Computed values

| crystal | space group | case | theory | result | experimental value |
|---|---|---|---|---|---|
| GaZnMg2 | Fm-3m | - | r2SCAN | theoretical density 4.25 g/cc; energy relative to competing phases 65 meV atom⁻¹; cohesive energy (E_coh) 2.03 eV/atom; total density of states (TDOS) at EF 0.27 per eV per atom | - |
| AlSi2O8P | P1 | - | r2SCAN | theoretical density 2.36 g/cc; energy relative to competing phases 69 meV atom⁻¹; cohesive energy (E_coh) 6.13 eV/atom | - |
| manganese(III) fluoride | R-3c | - | r2SCAN | theoretical density 3.43 g/cc; energy relative to competing phases -83 meV atom⁻¹; cohesive energy (E_coh) 4.31 eV/atom; total density of states (TDOS) at EF 0.06 per eV per atom | MnF3 (C2/c): cohesive energy = 4.12 eV per atom (heats of formation); MnF3 (triclinic, distorted rhombohedral, P-1): density = 3.66 g/cm³ (powder, X-ray diffraction) |
| RuCoCa2O6 | P21/c | - | r2SCAN | theoretical density 5.21 g/cc; energy relative to competing phases 17 meV atom⁻¹; cohesive energy (E_coh) 5.32 eV/atom | - |
| Cd5PtTh3 | P-62m | - | r2SCAN | theoretical density 10.72 g/cc; energy relative to competing phases 48 meV atom⁻¹; cohesive energy (E_coh) 3.61 eV/atom; total density of states (TDOS) at EF 0.58 per eV per atom | - |
| OsTc2Ta2Zr | P4mm | - | r2SCAN | theoretical density 14.10 g/cc; energy relative to competing phases 36 meV atom⁻¹; cohesive energy (E_coh) 7.60 eV/atom; total density of states (TDOS) at EF 0.22 per eV per atom | - |
| FeHgI4 | I-4 | - | r²SCAN+U+rVV10 | theoretical density 5.44 g/cc; energy relative to competing phases 23 meV atom⁻¹ | - |
| NbCs3O4 | I-42m | no spin | r2SCAN | theoretical density 4.44 g/cc; cohesive energy (E_coh) 4.81 eV/atom | - |